{"formula": "GeO4Ti", "sg": "Cmmm", "xc": "r2SCAN for the defects, against the other code's G0W0 band edges", "p-type doping limit above the G0W0 VBM [eV]": 1.14, "n-type pinning energy below the G0W0 conduction band minimum [eV]": -0.59}